formula; space group; system; functional; remark; result
ZnO; P63mc; C on O's site, site 2b at 1/3 2/3 0.96, in the growth that favours it most; r2SCAN with HSE06 band edges; -; "formation energy (charge +1, Fermi level at VBM) 2.91 eV; formation energy (charge 0, Fermi level at VBM) 4.23 eV; formation energy (charge -1, Fermi level at VBM) 6.44 eV; formation energy (charge -2, Fermi level at VBM) 9.60 eV"
Sb2TeSe2; #160; interstitial antimony (Sb_i), defect formation energy minimized over growth conditions; r2SCAN+rVV10 with HSE06 band edges; further charges may be stable; "formation energy (charge +3, Fermi level at VBM) 0.48 eV; formation energy (charge +2, Fermi level at VBM) 1.07 eV; formation energy (charge +1, Fermi level at VBM) 1.45 eV"
PdSO4 (palladium sulfate); #15; chlorine substituting for oxygen (ClO), Wyckoff site 8f, x = 0.01, y = 0.22, z = 0.09, optimal growth conditions for forming this defect; r2SCAN with HSE06 band edges; -; "formation energy (charge +1, Fermi level at VBM) 0.70 eV; formation energy (charge 0, Fermi level at VBM) 2.29 eV; formation energy (charge -1, Fermi level at VBM) 4.39 eV"
CdZn3Te4; P-43m; Li on Cd's site, in the growth that favours it most; r2SCAN+rVV10 with HSE06 band edges; -; "formation energy (charge +1, Fermi level at VBM) 1.43 eV; formation energy (charge 0, Fermi level at VBM) 0.84 eV; formation energy (charge -1, Fermi level at VBM) 0.92 eV"
Bi4Se3S3; Pmc21; interstitial Se, in the growth that favours it most; r2SCAN+rVV10 with HSE06 band edges; further charges may be stable; "formation energy (charge +4, Fermi level at VBM) -0.97 eV; formation energy (charge +3, Fermi level at VBM) -0.66 eV; formation energy (charge +2, Fermi level at VBM) -0.42 eV; formation energy (charge -1, Fermi level at VBM) 3.03 eV"
β-cadmium diphosphide; #96; cadmium-site vacancy (VCd), defect formation energy minimized over growth conditions; r2SCAN with HSE06 band edges; further charges may be stable; "formation energy (charge 0, Fermi level at VBM) 2.73 eV; formation energy (charge -1, Fermi level at VBM) 3.00 eV; formation energy (charge -2, Fermi level at VBM) 3.84 eV"
silver mercury gallium sulfide (AgHg2GaS4); #121; mercury-on-gallium antisite (HgGa), defect formation energy minimized over growth conditions; r2SCAN with HSE06 band edges; -; "formation energy (charge +1, Fermi level at VBM) 0.73 eV; formation energy (charge -1, Fermi level at VBM) 1.45 eV"
barium indium phosphide (Ba2In5P5); #62; arsenic substituting for phosphorus (AsP), Wyckoff 4c, x = 0.08, y = 0.25, z = 0.44, in the chemical potential limit that most favors the defect; r2SCAN+rVV10 with HSE06 band edges; -; formation energy (charge 0, Fermi level at VBM) 0.03 eV
ordered Cd0.25Zn0.75Se; #215; erbium substituting for cadmium (ErCd), defect formation energy minimized over growth conditions; r2SCAN with HSE06 band edges; -; "formation energy (charge +1, Fermi level at VBM) -0.26 eV; formation energy (charge 0, Fermi level at VBM) 1.82 eV"
HgZnS2; Pmn21; Al on Zn's site, in the growth that favours it most; r2SCAN with HSE06 band edges; -; "formation energy (charge +1, Fermi level at VBM) -0.87 eV; formation energy (charge 0, Fermi level at VBM) 0.61 eV"
In2O3 (indium oxide); #60; chlorine substituting for oxygen (ClO), defect on 8d at 0.15, 0.39, 0.4, under the growth conditions where it forms most easily; r2SCAN with HSE06 band edges; further charges may be stable; formation energy (charge 0, Fermi level at VBM) 1.47 eV
BaSb2Se4; P21/c; Se on Sb's site, site 4e at 0.01 0.51 0.36, in the growth that favours it most; r2SCAN+rVV10 with HSE06 band edges; further charges may be stable; "formation energy (charge +1, Fermi level at VBM) 0.01 eV; formation energy (charge -1, Fermi level at VBM) 1.37 eV"